DFT results

Q: What does SevenNet-0 (machine-learned potential) give for monoclinic sodium dichromate (Na₂Cr₂O₇) (C2/m, #12)?
A: The minimum optical phonon frequency ω_min at the Γ point (imaginary modes negative) is 68.05 1/cm.

Task: estimate the DFT (r2SCAN) result for AgNb(PO4)2 (C2/m).
Answer: low-frequency dielectric constant 10

Task: estimate the r²SCAN+SOC result for electron carriers in thortveitite-type calcium pyroarsenate.
Answer: thermoelectric power at 900 K and a carrier density of 1e+18 cm⁻³ -557 uV/K, thermoelectric power at 900 K and a carrier density of 1e+19 cm⁻³ -360 uV/K and thermoelectric power at 900 K and a carrier density of 1e+20 cm⁻³ -176 uV/K

Task: estimate the r²SCAN+U result for tetragonal Cl6 In1 Np1 Rb1 (P4₂nm, #102).
Answer: size of the In NMR quadrupolar coupling CQ 23.8 MHz and In NQR frequency ν_NQR (highest line) 3.95 MHz

Task: estimate the DFT (r2SCAN) result for Fe2Zn (I41/amd).
Answer: mean atomic volume 12 Å³ per atom

Task: estimate the r²SCAN+U result for tetragonal Cl10 Na1 Pu4 (I4/m, #87).
Answer: Pu 6d projected DOS at the Fermi level (states/eV per Pu atom) 0.027, Pu 5f projected DOS at the Fermi level (states/eV per Pu atom) 2.96 and Cl 3p projected DOS at the Fermi level (states/eV per Cl atom) 0.022

Q: What does rVV10 give for hexagonal Pb1 Se1 Sn1 Te1 (P6₃mc, #186) (on the lattice of SnCdSeTe) (remark: without LO-TO splitting)?
A: The highest optical phonon frequency at Γ is 173 1/cm.

Q: What does DFT (r2SCAN) give for cubic Al1 Cr1 Mn1 W1 (F4̄3m, #216)?
A: The ε1 at 633 nm is 22 and the ε″(633 nm) is 25.

Q: What does hybrid DFT (HSE06) give for hexagonal Ge1 Sn1 Sr2 Zn2 (P6̄m2, #187) (on the lattice of Ba2Zn2GeSn)?
A: The calculated electronic band gap is 0.0 eV.

Task: estimate the PET-OMAD-S (machine-learned potential) result for Ir4NiSi2 (R-3m) (+4.5% biaxial strain in the (0001) plane, other dimensions held).
Answer: minimum optical phonon frequency ω_min at the Γ point (imaginary modes negative) 69.08 1/cm

Task: estimate the DFT (r2SCAN) result for Sr6CaZr(BO3)6 (R-3).
Answer: calculated electronic band gap 4.9 eV

Task: estimate the HSE06+D3 result for AuBr3 (P-1) (at 3 GPa).
Answer: minimum optical phonon frequency ω_min at the Γ point (imaginary modes negative) 46.00 1/cm

Task: estimate the hybrid DFT (HSE06) result for N_O in tetragonal O4 Sn1 Ti1 (I4₁md, #109) (site 8b at 0 0.2 0.24).
Answer: ε(0/-) − Ev 1.60 eV and Ec − ε(0/-) 1.84 eV

Q: What does DFT (r2SCAN) give for monoclinic Gd2 O4 Zn1 (C2/m, #12)?
A: The calculated lowest direct bandgap is 3.45 eV.

Q: What does DFT (r2SCAN) give for trigonal Cu1 K1 Lu2 O4 (P3̄m1, #164)?
A: The shear modulus of elasticity is 46 GPa and the E-modulus is 121 GPa.

Q: What does r²SCAN shifted to the HSE06 gap give for monoclinic Ag1 As3 Cu4 O12 (C2/c, #15)?
A: The refractive index at 7° from [001] at a wavelength of 589 nm is 1.87, the principal refractive index at 589 nm (axis close to the bc-plane normal) is 2.09 and the RI at 589 nm (along b) is 2.13.

Task: estimate the r²SCAN+U result for neutral V_O in mullite-type Bi₂Fe₄O₉ (site 2d at 0 0.5 0.5, O-rich).
Answer: formation energy E_f 3.7 eV

Task: estimate the DFT (r2SCAN) result for K2TaF6 (P42/mnm).
Answer: spin-orbit-corrected cohesive energy E_coh 4.83 eV/atom

Q: What does DFT (r2SCAN) give for monoclinic Ag1 Se1 (C2/c, #15)?
A: The bulk resistivity times mean free path along the axis where the product is largest is 52.1 ×10⁻¹⁶ Ω m².

Task: estimate the DFT (r2SCAN) result for triclinic Ag1 Cu1 Pu1 S3 (P1̄, #2).
Answer: μ0M 0.32 T and DOS spin polarization at EF 86 %

Task: estimate the DFT (r2SCAN) result for orthorhombic Al1 Mg3 Sn2 (Cmmm, #65).
Answer: spectral width of the hyperbolic regime 0.28 eV and interband ε2 averaged over 800–2500 nm 32

Task: estimate the DFT (r2SCAN) result for orthorhombic chromium monoboride (+4.5% shear strain between [001] and [100]).
Answer: D(E) averaged from about 0.2 eV below to about 0.2 eV above EF 0.604 states/eV per atom, average Fermi velocity 3.613 10⁵ m/s, elastic strain energy 15.50 meV atom⁻¹ and shear stress τ 13.44 GPa

Task: estimate the DFT (r2SCAN) result for Ir-193 Mossbauer data on hexagonal Ge2 Ir1 La3 Sn3 (P6̄2m, #189).
Answer: Ir isomer shift relative to Ir metal -0.29 mm/s

Q: What does r²SCAN with HSE06 band edges give for V_O in tetragonal Ba3 O6 Y2 (I4/mmm, #139) (site 8g at 0 0.5 0.08) (remark: further charges may be stable)?
A: The unpaired electron number in the q = +2 state is 0.00, the unpaired electron number in the q = +1 state is 1 and the unpaired electron number in the q = 0 state is 0.00.